| compound | symmetry | case | method | remark | result | experimental value |
|---|---|---|---|---|---|---|
| C11H14N2O6S | P21 | - | r2SCAN+rVV10 | - | ΔH$_{f}$ -0.41 eV per atom | - |
| FrCoVF$_{6}$ | C2/m | - | r2SCAN+U | - | energy above the ground-state hull 0.0 meV per atom; density 5.13 g/cm3; formation energy E$_{f}$ calculated with spin–orbit coupling (SOC) -2.940 eV per atom | - |
| B1 NbC | - | - | r²SCAN | - | ΔH$_{f}$ -0.64 eV per atom | formation enthalpy -33.7 kcal/mol (B1, 298 K) |
| MgFeSn$_{2}$O$_{6}$ | P1 | (1 $\bar{1}$ 1) surface plane, terminated by O over 2 O, from the bulk band edges | HSE | - | E$_{vac}$ − E$_{CBM}$ 4.54 eV | - |
| ScPtLi$_{2}$ | P4/mmm | at 10 gigapascals | PET-OMat-S (machine-learned potential) | - | lowest optical phonon frequency at Γ (imaginary shown as negative) 128.0 cm-1 | - |
| Na$_{2}$GaPuBr$_{6}$ | R3 | - | r2SCAN+rVV10 | - | local magnetic moment on Pu 4.80 Bohr magnetons | - |
| La$_{2}$GeO$_{2}$S$_{3}$ | Pnma | - | r²SCAN | - | mean net atomic charge of La from Bader analysis 2.09 e; mean net atomic charge of Ge from Bader analysis 1.42 e; mean net atomic charge of O from Bader analysis -1.34 e; mean net atomic charge of S from Bader analysis -0.97 e | - |
| non-crystalline Si$_{39}$Te$_{61}$ | - | - | r2SCAN+rVV10 | a learned potential made the glass | average Si Born effective charge Z* 1.46 e; average Te Born effective charge Z* -0.93 e | - |
| MgNiGe | Pnma | - | HSE | - | calculated E$_{g}$ 0.00 eV | - |
| BaSi$_{7}$N$_{10}$ | Pc | aluminum replacing silicon, 2a (0.11, 0.38, 0.36) | r2SCAN with HSE06 band edges | further charges may be stable | zero-phonon line (ZPL) for electron capture at q = 0 4.02 eV; Franck-Condon shift d$_{FC}$ for capture of an electron by a center of charge 0 0.89 eV; average phonon energy for electron capture in charge state 0 76 meV; classical barrier for nonradiative electron capture in the 0 charge state 2.75 eV; luminescence band maximum for radiative capture of an electron by the defect with charge 0 3.13 eV; luminescence band width at 300 K for capture of an electron by the defect with charge 0 0.65 eV | - |
| KLiPbF4 | P21/m | - | r2SCAN shifted to the HSE06 gap with spin–orbit coupling | - | long-wavelength index of refraction 1.61; high-frequency dielectric constant 2.59; optical constant n at 589 nm 1.64; static electronic birefringence 0.031; Δn at 589 nm 0.032; Abbe value 34 | - |
| VNi$_{6}$ | R$\bar{3}$m | - | r²SCAN | - | principal EFG component V$_{zz}$ at the V site 0.57 ×10²¹ V/m²; electric field gradient asymmetry η at the vanadium nucleus 0.00; V quadrupolar coupling magnitude 0.719 MHz; max. NQR freq. (V) 0.154 MHz | - |
| 3C-GaP | - | carbon replacing phosphorus | HSE | - | E(-1/0) - E$_{VBM}$ 0.06 eV; E$_{CBM}$ - E(-1/0) 2.21 eV | GaP (F-43m): defect level above the valence band 54 meV (for C, acceptor, P site); GaP (zincblende, F-43m): defect level above the valence band 0.0543 eV (for C, acceptor, P site) |
| Sc$_{2}$S$_{3}$ | R$\bar{3}$c | (10$\bar{1}$0) surface plane, 7.4-Å-thick slab | EV93 | - | calculated direct band gap 2.015 eV | bulk Sc2S3 (Fddd): band gap 2.8 eV |
| Sc$_{5}$In$_{2}$Sb | I4/mcm | - | r²SCAN | - | resistivity–mean free path product along the worst axis 32.9 ×10⁻¹⁶ Ω m²; charge-current spin polarization P$_{j}$ 23 % | - |
| V$_{4}$O$_{9}$ | Pnma | - | r2SCAN+U | - | V 3d electron count per atom (filled states) 2.9; vanadium 3d band centre (filled states only, Fermi level at zero) -4.69 eV; O 2p electron count per atom (filled states) 4.8; oxygen 2p band centre (filled states only, Fermi level at zero) -4.43 eV | - |